{"compound": "rutile CrO2", "space_group": "P42/mnm", "experimental value": "formation enthalpy -582.8 kJ/mol (298 K)", "method": "r²SCAN", "formation energy [eV/atom]": -2.19}
{"compound": "Co5S4Br2", "space_group": "P-3m1", "method": "r2SCAN+rVV10", "formation energy [eV/atom]": -0.40}
{"compound": "Hg2AuSe2F", "space_group": "C2/m", "method": "r2SCAN+D4", "formation energy [eV/atom]": -0.53}
{"compound": "LaSbF6", "space_group": "Cm", "method": "PBE0", "formation energy [eV/atom]": -3.34}
{"compound": "calcium subnitride", "space_group": "R-3m", "method": "MACE-MPA-0 (machine-learned potential)", "formation energy [eV/atom]": -0.79}
{"compound": "GaAlPSb", "space_group": "Pmm2", "method": "GGA-PBEsol", "formation energy [eV/atom]": -0.23}
{"compound": "LiAuS", "space_group": "Fddd", "method": "r2SCAN+D4", "formation energy [eV/atom]": -0.81}
{"compound": "SrMgTiO4", "space_group": "P2/c", "method": "r²SCAN", "formation energy [eV/atom]": -3.16}